Calculated properties

When a Ni-on-Zr substitution in 1T-ZrS2 is calculated with r2SCAN+rVV10 with HSE06 band edges (remark: further charges may be stable), the (-/0) acceptor level above the valence band is 0.79 eV, the (-/0) acceptor level below the conduction band is 0.89 eV, the (2-/-) double acceptor level above the valence band is 1.08 eV and the (2-/-) double acceptor level below the conduction band is 0.59 eV.
When tetragonal Y2Pt2Bi in P4/mbm is calculated with r2SCAN, the total DOS at the Fermi energy calculated with SOC is 0.48 per eV per atom.
When orthorhombic K3PaO4 in Cmmm is calculated with r2SCAN, the effective mass of electrons is 6.90 m_0.
When the rhombohedral Lu3AlO6 (11-23) surface in R-3 is calculated with r2SCAN, the surface energy γ is 1.49 J/m2.